Calculated properties

## Tl2Ag2HgF6 (C2/m)
DFT-r2SCAN results
mn* at 5° to the bc-plane normal: 0.66 m0
me* along b: 0.90 m0
electron effective mass in a direction tilted 5 degrees from the c axis: 1.7 m0

## CaLaTi2O6 (P2)
r2SCAN+U results
electron effective mass at 5° from c*: 1.0 m0
me* (5° from [100]): 1.6 m0
me* along b: 1.9 m0

## Mn2SnO4 (Pbam)
r2SCAN+U results
me* along b: 0.29 m0
electron effective mass along c: 0.29 m0
electron effective mass me* along the a direction: 0.31 m0

## C6H10O3N2·H2O (P1)
r2SCAN+rVV10 results
electron effective mass along a direction 7° from [110]: 1.4 m0
electron effective mass along a direction 16° from [1−10]: 3.3 m0
electron effective mass at 16° from c*: 8.0 m0

## Pr5As2O10Cl (C2/m)
DFT-r2SCAN results
electron effective mass along c: 0.72 m0
electron effective mass perpendicular to the bc plane: 0.87 m0
me* along b: 0.93 m0

## CdHfGeO5 (C2/c)
DFT-r2SCAN results
me* along b: 0.34 m0
mn* at 9° to the bc-plane normal: 0.37 m0
electron effective mass in a direction tilted 9 degrees from the c axis: 0.47 m0

## InVSbO6 (C2/c)
r2SCAN+U results
mn* at 3° to the bc-plane normal: 1.8 m0
electron effective mass in a direction tilted 3 degrees from the c axis: 3.8 m0
me* along b: 9.7 m0

## Tl(NO3)2 (P1)
DFT-r2SCAN results
me* (8° from [100]): 2.2 m0
electron effective mass along a direction 16° from [01−1]: 3.5 m0
electron effective mass along a direction 14° from [1−1−1]: 4.8 m0

## Cu3TaNbO8 (P1)
DFT-r2SCAN results
mn* at 24° to the bc-plane normal: 1.7 m0
effective electron mass at 27° to the b* axis: 3.2 m0
electron effective mass along a direction 12° from [101]: 37 m0

## AgIn4GaSe8 (P-42m)
r2SCAN+rVV10 results
conduction-band effective mass parallel to the ab plane: 0.14 m0
electron effective mass along c: 0.18 m0

## C31H41ClCuN5O (P1)
r2SCAN+rVV10 results
me* (2° from [100]): 11 m0

## Na5At4Cl (I4/mmm)
r2SCAN+rVV10 results
conduction-band effective mass parallel to the ab plane: 0.24 m0
electron effective mass along c: 0.25 m0

## Li2PdF5 (Cmcm)
DFT-r2SCAN results
electron effective mass along c: 1.6 m0
me* along b: 3.8 m0
electron effective mass me* along the a direction: 18 m0

## LuCuS2 (P3m1)
DFT-r2SCAN results
conduction-band effective mass parallel to the ab plane: 0.56 m0
electron effective mass along c: 2.3 m0

## Ba3V2S8 (R-3m)
r2SCAN+rVV10 results
conduction-band effective mass parallel to the ab plane: 2.5 m0
electron effective mass along c: 2.2 m0

## SrCa3N2Br2 (Pm)
DFT-r2SCAN results
electron effective mass along a direction 7° from [10−1]: 0.55 m0
me* along b: 0.68 m0
[101]-direction electron mass: 0.73 m0

## NiCo3O8 (Cmc21)
r2SCAN+U results
electron effective mass me* along the a direction: 2.6 m0
electron effective mass along c: 9.0 m0

## RbTlGa2Cl8 (R-3)
r2SCAN+rVV10 results
conduction-band effective mass parallel to the ab plane: 0.68 m0
electron effective mass along c: 2.4 m0

## CsAgHfS3 (P21/m)
r2SCAN+rVV10 results
me* along b: 0.36 m0
mn* at 8° to the bc-plane normal: 1.7 m0
electron effective mass in a direction tilted 8 degrees from the c axis: 5.6 m0

## Hg2ReO5(OH) (Cm)
r2SCAN+rVV10 results
me* along b: 0.56 m0
electron effective mass in a direction tilted 5 degrees from the c axis: 0.67 m0
mn* at 5° to the bc-plane normal: 0.84 m0

## C11H16N2O6Zn (P1)
r2SCAN+rVV10 results
me* (7° from [100]): 3.3 m0
electron effective mass along a direction 23° from [110]: 19 m0